[PBE] B3AlN2P2 (P3m1): volume of the conventional unit cell (8 atoms) = 82.46 Å³, volume per atom = 10.31 Å³
[SCAN] HfTi2W3N6 (P3m1): volume of the unit cell (12 atoms) = 121.0 Å³, volume per atom = 10.08 Å³
[AM05] K8SeS3 (Pm-3m): cell volume = 420.3 Å³, number of formula units Z = 1
[MACE-MPA-0 (machine-learned potential)] Ni2GeSi2 (I4/mmm) (remark: doubtful: it relaxed to a cell whose proportions differ from the given one's by over 8%): unit cell volume = 143.4 Å³, number of formula units Z = 2, volume per atom = 14.34 Å³
[MACE-MPA-0 (machine-learned potential)] InGaAlN3 (Imm2): cell volume V = 125.5 Å³, number of atoms in the cell = 12
[HSE06] scandium orthophosphate (P6222): unit cell volume = 319.8 Å³, number of atoms in the cell = 18
[rigid-ion Morse (force field)] SrSc2ZrO6 (P4/mmm): conventional cell volume (10 atoms) = 129.9 Å³
[r2SCAN] MnNiBeAl (F-43m): unit cell volume (Z = 4) = 184.2 Å³
[rev-vdW-DF2] B2 LuIr: conventional cell volume (Z = 1) = 37.12 Å³
[r2SCAN] La3Ge2 (R-3): unit-cell volume (hexagonal axes) = 1385 Å³, number of atoms in the cell = 45
[r2SCAN] CsPt2P2 (I4/mmm): cell volume V (10 atoms) = 246.0 Å³, volume per atom = 24.60 Å³
[r2SCAN+D3(BJ)] Sb4Se3Te3 (C2/m): cell volume = 598.4 Å³, number of formula units Z = 2, volume per atom = 29.92 Å³